Calculated properties

monoclinic molybdenum dioxide by revPBE+D3 → unit cell volume (Z = 4) 131.8 Å³
YPdBC [P4/nmm] by PBEsol → cell volume V (8 atoms) 106.0 Å³
KSr$_2$Ni$_2$O$_6$ [C2] by r2SCAN+U → unit-cell volume 562.8 Å³, number of atoms in the cell 44
YMgNi$_2$Sn$_2$ [P-3m1] by PBEsol → unit cell volume (6 atoms) 111.4 Å³, volume per atom 18.57 Å³
Cu$_3$BeP$_2$ [P-4m2] by r²SCAN → cell volume V (6 atoms) 78.12 Å³
InRhF$_6$ [R-3] by PBEsol → volume of the conventional unit cell (hexagonal axes, 24 atoms) 315.8 Å³
Mg$_4$SnBi [C2/c] by r²SCAN → unit cell volume 621.8 Å³, number of atoms in the cell 24
Hf$_3$Mn$_2$Co$_7$ [R-3m] by r²SCAN → unit-cell volume (hexagonal axes) 487.8 Å³, number of formula units Z 3
SrNi2Sb2 [I4/mmm] by r2SCAN+rVV10 → unit cell volume (Z = 2) 209.5 Å³
MnSiF6 [P21/c] by r2SCAN+U → volume of the conventional unit cell (Z = 2) 196.2 Å³
CaAtBr [C2/m] by r2SCAN+rVV10 → unit-cell volume (12 atoms) 455.8 Å³
potassium hexachloropalladate(IV) [Fm-3m] by PBE → volume of the conventional unit cell (36 atoms) 992.9 Å³
AlWO$_4$ [P2$_1$/c] by r2SCAN+U → volume of the conventional unit cell 121.7 Å³, number of atoms in the cell 12
K2Ge2CS [P3m1] by PBE → cell volume 129.1 Å³, number of formula units Z 1
DyTlSe$_2$ [R-3m] by r²SCAN → cell volume V (hexagonal axes) 349.5 Å³, number of atoms in the cell 12
TlAgSnTe$_4$ [I-4] by r2SCAN+rVV10 → conventional cell volume 480.8 Å³, number of formula units Z 2, volume per atom 34.34 Å³